crystal  space group  method  remark  result
rhombohedral La₂AlMoO₆  R-3  DFT-r2SCAN  -  magnetic moment per formula unit 0.00 μB
rhombohedral Ti₃Co₄Ga  R-3m  DFT-r2SCAN  -  total spin moment per formula unit 3.00 μB
cubic BaPbO3  Pm-3m  DFT-r2SCAN  -  net magnetic moment 0.00 μB per formula unit
rhombohedral Mn₂Pd₄InBi  R-3m  DFT-r2SCAN  another spin order may be lower  total magnetic moment 9.15 μB per formula unit
Ba3FeSn2O9  P-3m1  AM05  -  total spin moment 4.00 μB/formula unit
CuGaBr4  P-42c  DFT-PBE  -  total magnetic moment 0.00 μB/formula unit
zircon-type DyVO₄  -  DFT-r2SCAN  4f moments left out  net magnetic moment 0.00 μB per formula unit
NaLa5Te8  I-4  DFT-r2SCAN  -  net magnetic moment 0.00 μB per formula unit
trigonal Ti₄Cu₂C₂N  P-3m1  DFT-r2SCAN  -  total magnetic moment per formula unit 0.00 μB
rhombohedral MnCoSn₂O₆  R3  PBE+U  not the ground state  magnetic moment per formula unit 8.0 μB
rhombohedral PbTi₂HfO₆  R32  AM05  another spin order may be lower  net magnetic moment 1.27 μB/formula unit
CsFeO2  Fd-3m  r2SCAN+U  -  net magnetic moment 0.00 μB per formula unit
cubic CaHfF₆  Fm-3m  DFT-PBE  -  magnetic moment 0.00 μB per formula unit
KScCl4  Cmcm  r2SCAN+rVV10  -  net moment 0.00 μB/formula unit
monoclinic EuZnAlP₂  P2/m  DFT-PBE  another spin order may be lower  total magnetization per formula unit 7.00 μB
trigonal Mg₁₂Se₂S₂₁  P3  DFT-PBEsol  -  total magnetic moment per formula unit 0.00 μB
MgZn2Te3  Cc  r2SCAN+rVV10  -  magnetic moment per formula unit 0.00 μB
rhombohedral OsP₆O₁₂  R-3  r2SCAN+D3(BJ)  another spin order may be lower  total magnetization per formula unit 2.01 μB
monoclinic Ra₄AcThMo₂O₁₂  P2/m  DFT-HSE06  -  magnetic moment 0.00 μB per formula unit
tetragonal Zr₃O₄Te₂  P4/nmm  r2SCAN+rVV10  -  net moment 0.00 μB/formula unit
La4Ru  I41/amd  DFT-r2SCAN  -  magnetic moment 0.00 μB/formula unit
VCl2·2H2O  C2/m  DFT-PBE  -  net moment per formula unit 0.00 μB
hexagonal TaCo  P-6m2  DFT-PBE  another spin order may be lower  net magnetic moment 0.78 μB/formula unit
orthorhombic Zn₃MoN₄  Pmn2₁  DFT-HSE06  -  total spin moment 0.00 μB/formula unit
monoclinic MnCo₂Se₆  C2/m  DFT-HSE06  other calculations of this phase find no net moment  total magnetic moment 2.57 μB per formula unit
cubic NiAu₃Al₈  Pm-3m  DFT-r2SCAN  -  magnetic moment 0.00 μB/formula unit
monoclinic GeAs  C2/m  DFT-r2SCAN  -  magnetic moment per formula unit 0.00 μB
rhombohedral CaAuCl  R-3m  DFT-r2SCAN  -  magnetic moment 0.00 μB/formula unit
monoclinic Mg₂Mn₃O₈  C2/m  r2SCAN+U  -  total magnetic moment 0.00 μB per formula unit
EuPt4B  P6/mmm  DFT-r2SCAN  -  net magnetic moment 6.69 μB per formula unit
tetragonal VCu₆In  P4/mmm  DFT (LDA)  not the ground state  total magnetic moment 1.54 μB per formula unit
Co2PtS3  P-3m1  r2SCAN+rVV10  -  net magnetic moment 0.11 μB/formula unit